Formula  Symmetry  Functional  Remark  Magnetic moment [μB per formula unit]
NaH4BO4  P2  r2SCAN+rVV10  -  0.00
orthorhombic Pb₉Ti₅O₂₈ (lead titanium oxide)  Cmmm  r2SCAN+U+rVV10  -  0.00
rhombohedral Ni₃V₂S₆ (nickel vanadium sulfide)  R3̄  DFT-r2SCAN  -  2.00
tetragonal Ru-Fe-Co-Ga compound RuFeCoGa  P4̄2m  v2-sregTM  another spin order may be lower  4.23
monoclinic chromium monosulfide  C2/c  DFT-HSE06  -  0.00
hexagonal RbScCl₃ (rubidium scandium chloride)  P6₃/mmc  r2SCAN+D3  -  0.2
monoclinic Fe-Ni-Pd compound Fe₄Ni₅Pd₂  C2/m  DFT-r2SCAN  -  16.11
MnNbO4  Cmmm  DFT-r2SCAN  not the ground state  4.00
trigonal Ga2 Sb1 Se1  P3̄m1  r2SCAN+D4  -  0.00
Li2NiAlO4  P2/m  r2SCAN+U  -  0.00
tetragonal PaAs₂ (protactinium arsenide)  P4/nmm  DFT-r2SCAN  -  0.00
tetragonal Mo-Mn-Rh compound MoMnRh₁₄  P4/mmm  DFT-r2SCAN  -  0.00
CdCl2-type nickel dichloride  R3̄m  LDA+U  other calculations of this phase find no net moment  2.00
orthorhombic Na₂ZnVF₇ (sodium zinc vanadium fluoride)  Imma  DFT-r2SCAN  another spin order may be lower  2.00
orthorhombic Ba₂LaCuSe₄ (barium lanthanum copper selenide)  Cmc2₁  r2SCAN+rVV10  -  0.00
monoclinic Ge1 O4 Ru1  P2₁/c  r2SCAN+U  -  0.00
orthorhombic VReB (vanadium rhenium boride)  Cmcm  DFT-r2SCAN  -  0.00
cubic V-Fe-Ni-Al compound VFeNiAl  F4̄3m  DFT-r2SCAN  -  2.0
rhombohedral In6 O10  R3̄  DFT-r2SCAN  -  0.00
KBaMn2Bi3  I4/mmm  DFT-r2SCAN  -  0.00
GdIn10GaGe6Te36  P1  r2SCAN+rVV10  the magnetic order is undecided  7.00
HfMoWTiO8  Pm  SCAN  another spin order may be lower  3.0
K2NiF4-type Ca2GeO4  I4/mmm  DFT-r2SCAN  -  0.00
A15 Ti₃Ir  -  RPBE  -  0.00
orthorhombic Cr1 O5 P1  Pnma  r2SCAN+U  -  0.00
tetragonal Cs₂GaF₅ (cesium gallium fluoride)  P4/mmm  DFT-r2SCAN  -  0.00
K2TlBi3  P-3m1  r2SCAN+rVV10  -  0.00
rhombohedral Ca₇MnPt₂O₁₂ (calcium manganese platinum oxide)  R32  DFT-r2SCAN  another spin order may be lower  4.99
rhombohedral germylrubidium  R3m  r2SCAN+rVV10  -  0.00
perovskite barium zirconium sulfide  Pnma  r2SCAN+rVV10  -  0.00
tetragonal Co-Ni-Ag compound CoNi₄Ag₃  P4mm  DFT-PBEsol  another spin order may be lower  3.78
monoclinic Ca₃Al₂As₄ (calcium aluminum arsenide)  C2/c  r2SCAN+rVV10  -  0.00